At the HSE06+SOC level, the GeSn (6.25% Sn)–ZnSe heterointerface, (110) orientation, at the in-plane lattice constant of Ge (remark: this method failed a lab check: barrier for electrons) shows a CBO (second layer − the first layer) of 0.140 eV.
At the r²SCAN level, Ag6Au5 [C2/m] shows a ρ × λ (worst axis) of 17.0 ×10⁻¹⁶ Ω m².
At the r²SCAN level, Al$_2$NaRbSi$_2$ [P4mm] shows a Rb 4p electron count per atom (filled states) of 6.0, a centre of gravity of the occupied Rb 4p states with respect to the Fermi energy of -12.57 eV, an Al 3p electron count per atom (filled states) of 2.0, a centre of gravity of the occupied Al 3p states with respect to the Fermi energy of -4.69 eV, a Si 3p electron count per atom (filled states) of 3.4 and a centre of gravity of the occupied Si 3p states with respect to the Fermi energy of -2.39 eV.
According to r²SCAN, VRu$_2$O$_6$ [P4$_2$/mnm] has a formation energy per atom of -1.64 eV per atom.
According to r2SCAN+rVV10, a randomly substituted solid solution of (Bi$_{0.6335}$Sb$_{0.3665}$)$_2$Te$_3$ [R$\bar{3}$m] has an average nearest-neighbor distance d(Bi–Te) of 3.15 Å and an average nearest-neighbor distance d(Sb–Te) of 3.10 Å.
At the r²SCAN level, gamma-WBi$_2$O$_6$ (remark: signs depend on the cell's orientation) shows a piezoelectric coefficient d$_{15}$ of -83.7 pC/N, a piezoelectric coefficient d$_{24}$ of 4.1 pC/N, a piezoelectric coefficient d$_{31}$ of -18.8 pC/N, a piezoelectric coefficient d$_{32}$ of 3.0 pC/N and a piezoelectric coefficient d$_{33}$ of -30.4 pC/N.
At the r²SCAN level, Pd$_4$Sr$_2$GeP$_3$ [P$\bar{4}$m2] shows a ρ × λ (worst axis) of 21.0 ×10⁻¹⁶ Ω m².
According to r2SCAN+rVV10 with HSE06 band edges, the point defect $\mathrm{S_{Al}}$ in Al$_2$MgS$_4$ [R$\bar{3}$m] has an unpaired electron count at charge +1 of 0.00, an unpaired electron count at charge 0 of 1, an unpaired electron count at charge -1 of 0.00, an unpaired electron count at charge -2 of 1 and an unpaired electron count at charge -3 of 0.00.